DFT results

## La2TeI2 (R-3m)
r2SCAN+rVV10 results
crystal density: 5.67 g/cm^3
energy relative to competing phases: -5 meV/atom
cohesive energy per atom: 4.51 eV per atom
N(E_F): 0.50 per eV per atom

## hexagonal NaBaSb (P-62m)
DFT-PBE results
crystal density: 4.36 g/cm^3
energy relative to competing phases: -88 meV/atom
cohesive energy per atom: 2.76 eV per atom

## MoFe3 (P63/mmc)
DFT-PBEsol results
crystal density: 9.78 g/cm^3
N(E_F): 1.12 per eV per atom

## hexagonal Zr5CuSn3 (P63/mcm)
DFT-r2SCAN results
crystal density: 7.65 g/cm^3
energy relative to competing phases: -16 meV/atom
cohesive energy per atom: 5.28 eV per atom
N(E_F): 0.75 per eV per atom

## 1T-Nb2CS2 (P-3m1)
optB86b-vdW results
crystal density: 5.46 g/cm^3
energy relative to competing phases: 2 meV/atom
N(E_F): 0.28 per eV per atom

## orthorhombic BaB4O7 (Ama2)
DFT-r2SCAN results
crystal density: 3.11 g/cm^3
cohesive energy per atom: 6.61 eV per atom
experiment: BaB4O7 (monoclinic, P21/c): density = 3.57 g/cm³ (single crystal)

## monoclinic V2F5 (C2/c)
r2SCAN+U results
crystal density: 3.86 g/cm^3
N(E_F): 0.44 per eV per atom

## hexagonal Ra2CaCl6 (P-62m)
r2SCAN+rVV10 results
crystal density: 4.71 g/cm^3
energy relative to competing phases: 24 meV/atom
cohesive energy per atom: 4.38 eV per atom

## tetragonal Pa2USn (I4/mcm)
DFT-r2SCAN results
crystal density: 14.09 g/cm^3
energy relative to competing phases: 29 meV/atom
cohesive energy per atom: 5.53 eV per atom
N(E_F): 1.40 per eV per atom

## monoclinic Sr2GdBiO6 (P21/c)
DFT-r2SCAN results
crystal density: 7.00 g/cm^3
cohesive energy per atom: 5.32 eV per atom

## orthorhombic Lu2Se3 (Cmcm)
DFT-r2SCAN results
crystal density: 7.96 g/cm^3
cohesive energy per atom: 5.27 eV per atom

## cubic GdPd3 (Pm-3m)
DFT-PBE results
crystal density: 11.08 g/cm^3
energy relative to competing phases: -150 meV/atom
cohesive energy per atom: 4.55 eV per atom
N(E_F): 0.34 per eV per atom

## monoclinic Cs2HgI4 (P21/m)
r2SCAN+rVV10 results
crystal density: 4.90 g/cm^3
energy relative to competing phases: -5 meV/atom
cohesive energy per atom: 2.36 eV per atom

## Heusler Co2MnGa (Fm-3m)
DFT-r2SCAN results
crystal density: 8.80 g/cm^3
cohesive energy per atom: 4.10 eV per atom
N(E_F): 0.60 per eV per atom

## rhombohedral Rb3Li3Sb2 (R-3m)
r2SCAN+rVV10 results
crystal density: 3.03 g/cm^3
energy relative to competing phases: 42 meV/atom
cohesive energy per atom: 2.22 eV per atom

## cubic Na2AgFeF6 (Fm-3m)
r2SCAN+U results
crystal density: 3.52 g/cm^3

## PdPt3S4 (Fmmm)
DFT-r2SCAN results
crystal density: 9.09 g/cm^3
energy relative to competing phases: 1 meV/atom
cohesive energy per atom: 4.64 eV per atom

## orthorhombic VMn2Co3As3 (Imm2)
DFT-r2SCAN results
crystal density: 7.39 g/cm^3
energy relative to competing phases: 26 meV/atom
cohesive energy per atom: 4.12 eV per atom
N(E_F): 0.31 per eV per atom

## LiC (Immm)
DFT-r2SCAN results
crystal density: 1.35 g/cm^3
cohesive energy per atom: 4.67 eV per atom
experiment: density = 1.3 g/cm³ (orthorhombic)

## Zr2BSe (R-3m), no spin
DFT-r2SCAN results
crystal density: 6.41 g/cm^3
cohesive energy per atom: 6.23 eV per atom
N(E_F): 0.32 per eV per atom

## tetragonal Tl2BI6 (I-42m)
DFT-r2SCAN results
crystal density: 4.98 g/cm^3
energy relative to competing phases: 18 meV/atom
cohesive energy per atom: 2.36 eV per atom

## cubic Pd3Ag5Cd8 (Pm-3m)
DFT-r2SCAN results
crystal density: 10.14 g/cm^3
energy relative to competing phases: 6 meV/atom
cohesive energy per atom: 2.41 eV per atom
N(E_F): 0.30 per eV per atom

## cubic LiMnRhAs (F-43m)
DFT-r2SCAN results
crystal density: 7.25 g/cm^3
cohesive energy per atom: 3.77 eV per atom
N(E_F): 0.36 per eV per atom

## rhombohedral K2BaCr2O8 (R-3m)
DFT-r2SCAN results
crystal density: 3.68 g/cm^3
energy relative to competing phases: -18 meV/atom
cohesive energy per atom: 4.94 eV per atom
experiment: density = 3.65 g/cm³